Formula; Symmetry; Case; Functional; Remark; Sommerfeld parameter γ [mJ/(mol K²)]
intermetallic PtCo₄Pd; P3m1; -; PBEsol+DMFT; -; 114.84
intermetallic FeAl; Imma; at 4 GPa; PBEsol+DMFT; doubtful: the cells may differ in a second way, such as a distortion that only some of them made, so their differences needn't come from the stated change; 17.632
AgCo₂SbTe₄; I4̄2m; -; PBEsol+DMFT; -; 38.912
Hf2Pt2Co2ZnGa; P-4m2; -; PBEsol+DMFT; -; 50.856
cobalt tantalum silicide Co₂TaSi₂; I4/mmm; -; PBEsol+DMFT; -; 5.945
intermetallic Ni₁₀HgAu; C2/m; -; PBEsol+DMFT; -; 234.1
intermetallic TiPt₃CuAg; Pm; -; PBEsol+DMFT; -; 6.450
MnP-type VS; -; -0.5% biaxial strain in the (001) plane; PBEsol+DMFT; -; 6.956
intermetallic Pt₂Pd₃Ni₃; Pmmm; -; PBEsol+DMFT; -; 64.376
strontium iron phosphide SrFe₂P₂; I4/mmm; (101) face, 10.7 Å film; PBEsol+DMFT; -; 23.040
tungsten molybdenum oxide WMo₂O₈; P3̄m1; -1.5% biaxial strain in the (0001) plane; PBEsol+DMFT; -; 7.21
VMoSe3Te; Cm; -; PBEsol+DMFT; -; 8.046
MoVS3Se; Pm; -; PBEsol+DMFT; -; 9.636
PbRh2S6; P-31m; -; PBEsol+DMFT; -; 13.230
FePdSb4; P21/c; -; PBEsol+DMFT; -; 9.246
Cu2NiSn3; Cmmm; -; PBEsol+DMFT; -; 5.940